Simulation summary

cubic Be3ZnSe4 [P-43m], holes by r²SCAN with spin–orbit coupling → highest power factor normalised by the relaxation time at 600 K with a Seebeck coefficient of magnitude no less than 100 microvolts per K 27 ×10¹⁰ W/(m K² s)
orthorhombic InSb [Cmcm], at 1 GPa by PBEsol → reflectance (589 nm) 77.93 %, refractive index at a wavelength of 589 nm 2.913, absorption index k at 589 nm 6.123, refractive index at a wavelength of 193 nm 0.531, absorption index k at 193 nm 2.202 [measured: InSb (F-43m) at ambient pressure: refractive index = 3.96 (below the gap)]
monoclinic CoYSi2 [P2_1/m] by r²SCAN → spontaneous magnetization 0.11 T, spin polarization at the Fermi level 32 %
monoclinic SnZn2SiN4 [Pc], temperature: 300 by r²SCAN → c-axis phonon thermal conductivity κ_ph at T = 300 K (Boltzmann transport equation, r²SCAN meta-GGA) 38.03 W m⁻¹ K⁻¹
monoclinic Zn3Sc2Y4C3 [C2/c] by r²SCAN → ρλ product along the least favorable axis 37.4 ×10⁻¹⁶ Ω m²
amorphous La53Hf23Zr17Si7 oxide by r²SCAN+rVV10 (remark: a learned potential made the glass) → mass density 6.567 g cm⁻³, Young's modulus (Y) 92.792 GPa, mean cation coordination number 6.460, mean nearest-neighbour bond distance 2.314 angstrom, formation energy relative to the pure elements -3.698 eV per atom
Ti3Ir2Zn [P-3m1] by r²SCAN → optical dielectric constant (real part, 633 nm) -2.0, imaginary dielectric function ε_2(633 nm) 20
tetragonal In3AuZr4 [P4/mmm] by r²SCAN → bulk elastic modulus 108 GPa
tetragonal TcLaSi [P4/nmm] by r²SCAN → La 5d PDOS at E_F (states/eV/La atom) 0.67, La 4f PDOS at E_F (states/eV/La atom) 0.058, Tc 4d PDOS at E_F (states/eV/Tc atom) 0.53, Si 3p PDOS at E_F (states/eV/Si atom) 0.17
tetragonal Al2CuPS2 [I-4m2] by WC (remark: without LO-TO splitting) → highest Γ-point phonon frequency 465 cm-1
monoclinic La2O5Se [Pc] by r²SCAN (remark: signs depend on the cell's orientation) → 31 component of the linear electro-optic tensor r 2.08 pm/V, 11 component of the linear electro-optic tensor r 1.35 pm/V, 33 component of the linear electro-optic tensor r 1.06 pm/V, 13 component of the linear electro-optic tensor r 0.67 pm/V, 51 component of the linear electro-optic tensor r 0.43 pm/V, 53 component of the linear electro-optic tensor r 0.29 pm/V
monoclinic TiCr2S4 [C2/m] by r²SCAN → magnetic moment per atom 1.14 Bohr magnetons per atom
monoclinic Ag6CuPd2 [C2/m] by r²SCAN → density of states at the Fermi energy 0.29 per eV per atom
orthorhombic OsNpSi [Pnma] by r²SCAN → ρλ product along the least favorable axis 98.1 ×10⁻¹⁶ Ω m²
monoclinic HfAg2Te3 [P2_1/m] by r²SCAN+rVV10 → stiffness matrix element C11 31.2 GPa, stiffness matrix element C12 14.6 GPa, stiffness matrix element C13 13.4 GPa, stiffness matrix element C22 79.9 GPa, stiffness matrix element C23 18.2 GPa, stiffness matrix element C33 50.6 GPa
MgMn2B6 [Immm] by r²SCAN → maximum spin moment within an atomic sphere 1.92 Bohr magnetons